First-principles data

Ia-3d Y3Al5O12(110)/Pnnm FeSe2(010) interface | r²SCAN+rVV10 | minimum interfacial distance 2.21 Å
Pnma FeB(110) on Fm-3m MnO(100) | r²SCAN+rVV10 | minimum interfacial distance 1.97 Å | interface dipole Δ 1.55 eV
Pm-3m NdZn(110) on Fd-3m La2Zr2O7(110) | r²SCAN+rVV10 | minimum interfacial distance 2.30 Å | interface dipole Δ 1.05 eV
P-3m1 Ta2C(01-11) on Pnma BiCuS2(001) | r²SCAN+rVV10 | minimum interfacial distance 1.95 Å | interface dipole Δ -0.56 eV
Pnma Co2Si(001)/Fm-3m MgO(100) interface | r²SCAN+rVV10 | minimum interfacial distance 2.13 Å | interface dipole Δ 1.54 eV
Im-3m Mo(110)/P4/nmm LaOCl(001) interface | r²SCAN+rVV10 | minimum interfacial distance 2.52 Å | interface dipole Δ 0.798 eV
P4/mmm MnIr(110)/P-6m2 InSe(0001) interface | r²SCAN+rVV10 | minimum interfacial distance 2.47 Å | interface dipole Δ 0.24 eV
Cmcm MgTi2O5(001)/R-3c InF3(01-12) interface | r²SCAN+rVV10 | minimum interfacial distance 1.96 Å | interface dipole Δ -3.99 eV